Computed values

| crystal | space group | method | result |
|---|---|---|---|
| Ag2La8Mg | C2/m, #12 | r²SCAN | unscreened plasma energy of the conduction electrons 2.56 eV; smallest principal value of unscreened ħω_p 2.30 eV; first (lowest) plasmon energy 10.24 eV; plasmonic quality factor −ε1/ε2 at 633 nm 0.67; αs (opaque sample) 32 %; visible transmittance T_vis at a film thickness of 10 nm 24 % |
| Ga3In4Zn | C2/m, #12 | r²SCAN | unscreened plasma energy of the conduction electrons 7.77 eV; smallest principal value of unscreened ħω_p 6.73 eV; first (lowest) plasmon energy 12.00 eV; plasmonic quality factor −ε1/ε2 at 633 nm 1.6; αs (opaque sample) 13 %; visible transmittance T_vis at a film thickness of 10 nm 10 % |
| Al4Au3SnSr2 | P-4m2, #115 | r²SCAN | unscreened plasma energy of the conduction electrons 4.94 eV; smallest principal value of unscreened ħω_p 3.65 eV; first (lowest) plasmon energy 12.48 eV; plasmonic quality factor −ε1/ε2 at 633 nm 0.44; αs (opaque sample) 37 %; visible transmittance T_vis at a film thickness of 10 nm 30 % |
| Ga4Pt4Rh5 | I4/m, #87 | r²SCAN | unscreened plasma energy of the conduction electrons 3.02 eV; smallest principal value of unscreened ħω_p 2.82 eV; first (lowest) plasmon energy 19.58 eV; plasmonic quality factor −ε1/ε2 at 633 nm 0.29; αs (opaque sample) 35 %; visible transmittance T_vis at a film thickness of 10 nm 19 % |
| Ti3In | Pm-3n | r²SCAN | unscreened plasma energy of the conduction electrons 2.01 eV; first (lowest) plasmon energy 16.08 eV; plasmonic quality factor −ε1/ε2 at 633 nm 0.28; αs (opaque sample) 40 %; visible transmittance T_vis at a film thickness of 10 nm 25 %; mean interband ε″ (800–2500 nm) 47 |
| Hf5ScZr3 | P6_3/mcm, #193 | r²SCAN | unscreened plasma energy of the conduction electrons 3.10 eV; smallest principal value of unscreened ħω_p 2.63 eV; first (lowest) plasmon energy 7.92 eV; αs (opaque sample) 42 %; visible transmittance T_vis at a film thickness of 10 nm 20 %; width of the hyperbolic frequency range 0.00 eV |
| TiZn | P4/mmm, #123 | r²SCAN | unscreened plasma energy of the conduction electrons 4.73 eV; smallest principal value of unscreened ħω_p 3.76 eV; first (lowest) plasmon energy 15.12 eV; αs (opaque sample) 44 %; visible transmittance T_vis at a film thickness of 10 nm 26 %; width of the hyperbolic frequency range 0.00 eV |
| Pt2Sr2Zn | C2/c, #15 | r²SCAN | unscreened plasma energy of the conduction electrons 3.03 eV; smallest principal value of unscreened ħω_p 2.52 eV; first (lowest) plasmon energy 9.44 eV; plasmonic quality factor −ε1/ε2 at 633 nm 0.03; αs (opaque sample) 47 %; visible transmittance T_vis at a film thickness of 10 nm 35 % |
| C3O2Y8 | C2/m, #12 | r²SCAN | unscreened plasma energy of the conduction electrons 2.60 eV; smallest principal value of unscreened ħω_p 2.07 eV; first (lowest) plasmon energy 13.26 eV; αs (opaque sample) 62 %; visible transmittance T_vis at a film thickness of 10 nm 45 %; width of the hyperbolic frequency range 0.00 eV |
| Mn3GeC | Pm-3m | r²SCAN | unscreened plasma energy of the conduction electrons 2.80 eV; first (lowest) plasmon energy 16.73 eV; αs (opaque sample) 43 %; visible transmittance T_vis at a film thickness of 10 nm 23 %; mean interband ε″ (800–2500 nm) 42 |
| Al10Ta | Fd-3m, #227 | r²SCAN | unscreened plasma energy of the conduction electrons 2.66 eV; first (lowest) plasmon energy 16.31 eV; plasmonic quality factor −ε1/ε2 at 633 nm 0.23; αs (opaque sample) 32 %; visible transmittance T_vis at a film thickness of 10 nm 13 %; mean interband ε″ (800–2500 nm) 67 |
| Sb3SnZr5 | P6_3/mcm, #193 | r²SCAN | unscreened plasma energy of the conduction electrons 2.86 eV; smallest principal value of unscreened ħω_p 2.62 eV; first (lowest) plasmon energy 16.92 eV; plasmonic quality factor −ε1/ε2 at 633 nm 0.01; αs (opaque sample) 44 %; visible transmittance T_vis at a film thickness of 10 nm 28 % |
| AgCuPd | C2/m, #12 | r²SCAN | unscreened plasma energy of the conduction electrons 6.77 eV; smallest principal value of unscreened ħω_p 6.70 eV; plasmonic quality factor −ε1/ε2 at 633 nm 0.63; αs (opaque sample) 33 %; visible transmittance T_vis at a film thickness of 10 nm 33 %; width of the hyperbolic frequency range 0.00 eV |
| PdSc2Sn | P2_1/m, #11 | r²SCAN | unscreened plasma energy of the conduction electrons 1.68 eV; smallest principal value of unscreened ħω_p 1.53 eV; first (lowest) plasmon energy 12.88 eV; plasmonic quality factor −ε1/ε2 at 633 nm 0.11; αs (opaque sample) 46 %; visible transmittance T_vis at a film thickness of 10 nm 31 % |
| Al2BCaRu2 | P4/mmm, #123 | r²SCAN | unscreened plasma energy of the conduction electrons 4.06 eV; first (lowest) plasmon energy 16.56 eV; αs (opaque sample) 53 %; visible transmittance T_vis at a film thickness of 10 nm 43 %; width of the hyperbolic frequency range 0.00 eV; mean interband ε″ (800–2500 nm) 19 |
| YRu2SiC | Cmcm | r²SCAN | unscreened plasma energy of the conduction electrons 3.46 eV; smallest principal value of unscreened ħω_p 2.90 eV; first (lowest) plasmon energy 18.84 eV; αs (opaque sample) 47 %; visible transmittance T_vis at a film thickness of 10 nm 25 %; width of the hyperbolic frequency range 0.00 eV |
| Nd3Tl5 | Cmcm, #63 | r²SCAN | unscreened plasma energy of the conduction electrons 2.74 eV; smallest principal value of unscreened ħω_p 2.52 eV; first (lowest) plasmon energy 11.18 eV; plasmonic quality factor −ε1/ε2 at 633 nm 0.06; αs (opaque sample) 41 %; visible transmittance T_vis at a film thickness of 10 nm 21 % |
| Ga3RhScSn2Y2 | Amm2, #38 | r²SCAN | unscreened plasma energy of the conduction electrons 2.97 eV; smallest principal value of unscreened ħω_p 2.87 eV; first (lowest) plasmon energy 14.40 eV; αs (opaque sample) 48 %; visible transmittance T_vis at a film thickness of 10 nm 18 %; width of the hyperbolic frequency range 0.00 eV |
| YMgIr2Ga2 | P-3m1 | r²SCAN | unscreened plasma energy of the conduction electrons 3.82 eV; smallest principal value of unscreened ħω_p 2.01 eV; first (lowest) plasmon energy 17.06 eV; plasmonic quality factor −ε1/ε2 at 633 nm 0.22; αs (opaque sample) 42 %; visible transmittance T_vis at a film thickness of 10 nm 26 % |
| Ba2BiTe4 | C2/m, #12 | r2SCAN+rVV10 | unscreened plasma energy of the conduction electrons 3.39 eV; smallest principal value of unscreened ħω_p 0.78 eV; first (lowest) plasmon energy 12.18 eV; αs (opaque sample) 53 %; visible transmittance T_vis at a film thickness of 10 nm 38 %; width of the hyperbolic frequency range 0.58 eV |
| CaGa4Pd2Ru | R-3m, #166 | r²SCAN | unscreened plasma energy of the conduction electrons 4.18 eV; smallest principal value of unscreened ħω_p 2.12 eV; first (lowest) plasmon energy 14.47 eV; αs (opaque sample) 46 %; visible transmittance T_vis at a film thickness of 10 nm 29 %; width of the hyperbolic frequency range 0.00 eV |
| Ga2LuNi | Cmcm, #63 | r²SCAN | unscreened plasma energy of the conduction electrons 4.24 eV; smallest principal value of unscreened ħω_p 3.50 eV; first (lowest) plasmon energy 14.93 eV; plasmonic quality factor −ε1/ε2 at 633 nm 0.13; αs (opaque sample) 44 %; visible transmittance T_vis at a film thickness of 10 nm 24 % |
| HoNi4P2 | P4_2/mnm, #136 | r²SCAN | unscreened plasma energy of the conduction electrons 2.83 eV; smallest principal value of unscreened ħω_p 2.61 eV; first (lowest) plasmon energy 19.19 eV; plasmonic quality factor −ε1/ε2 at 633 nm 0.24; αs (opaque sample) 43 %; visible transmittance T_vis at a film thickness of 10 nm 36 % |
| Sr2LaFe2O7 | I4/mmm | r2SCAN+U | unscreened plasma energy of the conduction electrons 2.18 eV; smallest principal value of unscreened ħω_p 0.35 eV; first (lowest) plasmon energy 1.29 eV; transparency bandwidth above the plasmon resonance 1.37 eV; αs (opaque sample) 76 %; visible transmittance T_vis at a film thickness of 10 nm 88 % |